Compound; Space group; Method; Result
Ga7N2P5; I-4m2; LAK; "volume of the conventional unit cell 505.0 Å³; number of atoms in the cell 28"
Pt3Se4Te2; P3m1; PBE+D3(BJ); "unit cell volume (9 atoms) 189.2 Å³; volume per atom 21.02 Å³"